Calculated properties

## CdIn₂O₄ (#141), Ag substituting for In (Ag_In), 1 in 8
PBEsol+SOC results
total spin moment ms of the cell: 1.994 μB
largest local magnetic moment (spin contribution): 0.667 μB
maximum magnitude of the site-projected orbital moment: 0.099 μB

## Al₆C₃N₂ (#166), Se substituting for C (Se_C) (6-fold site), 1 in 12
PBEsol results
remark: doubtful
total spin moment ms of the cell: 0.387 μB
largest local magnetic moment (spin contribution): 0.014 μB

## 6H-Ba₄Ta₂O₉ (#176), P substituting for O (P_O) (4-fold site), 1 in 18
r²SCAN results
total spin moment ms of the cell: 1 μB

## Ca₂LaTaO₆ (#7), Ag substituting for Ca (Ag_Ca) (4-fold site), 1 in 8
r²SCAN results
total spin moment ms of the cell: 1 μB
largest local magnetic moment (spin contribution): 0.386 μB

## K2NiF4-type Ca₂SiO₄, Ir substituting for Ca (Ir_Ca), 1 in 10
PBEsol results
total spin moment ms of the cell: 1 μB
largest local magnetic moment (spin contribution): 0.572 μB

## Ra₂YOsO₆ (#225), Se substituting for O (Se_O), 1 in 18
r²SCAN results
remark: not the ground state
total spin moment ms of the cell: 9 μB
largest local magnetic moment (spin contribution): 1.621 μB

## beta-NiC₂O₄, neutral vacant O site (Va_O) (2-fold site), 28-atom cell
LDA results
remark: not the ground state
total spin moment ms of the cell: 8 μB
largest local magnetic moment (spin contribution): 1.579 μB

## CsKS (#129), neutral vacant K site (Va_K), 24-atom cell
HSE06 results
total spin moment ms of the cell: 1 μB
largest local magnetic moment (spin contribution): 0.209 μB

## Rb₂PtBr₂I₄ (#139), S substituting for Br (S_Br), 1 in 8
PBEsol results
total spin moment ms of the cell: 1.001 μB
largest local magnetic moment (spin contribution): 0.498 μB

## SrCaSn (#157), neutral vacant Sn site (Va_Sn) (next to 6 Ca and 3 Sr), 27-atom cell
r²SCAN results
total spin moment ms of the cell: 1.915 μB
largest local magnetic moment (spin contribution): 0.032 μB

## In₄P₂AsSb (#115), Si substituting for Sb (Si_Sb), 1 in 4
r2SCAN+D4 results
remark: doubtful
total spin moment ms of the cell: 0.333 μB
largest local magnetic moment (spin contribution): 0.121 μB

## Ca5MgS6 (C2/m), In substituting for Ca (site 1 of 3), 20% In
PBEsol+SOC results
remark: doubtful
total spin moment ms of the cell: 0.326 μB
largest local magnetic moment (spin contribution): 0.101 μB
maximum magnitude of the site-projected orbital moment: 0.000 μB

## Hf2Sn2S5Se3 (P3m1), Al substituting for Sn (next to 3 S and 3 Se), 1 in 6
HSE06+D3(BJ) results
remark: doubtful
total spin moment ms of the cell: 0.000 μB
largest local magnetic moment (spin contribution): 0.020 μB

## K₂IrF₆ (#164), neutral H at an interstitial site (Hᵢ), 27-atom cell
r2SCAN+D3(BJ) results
total spin moment ms of the cell: 2 μB
largest local magnetic moment (spin contribution): 0.521 μB

## Sc₃GaO₆ (#148), Zn substituting for Ga (Zn_Ga) (site 1 of 2), 1 in 4
PBEsol results
total spin moment ms of the cell: 1 μB
largest local magnetic moment (spin contribution): 0.142 μB

## B3Si (Imma), Tl substituting for Si (site 1 of 2), 1 in 16
LDA results
remark: doubtful: the moment doesn't fit the electron count, so bands are partly filled on this k-mesh
total spin moment ms of the cell: 0.872 μB
largest local magnetic moment (spin contribution): 0.197 μB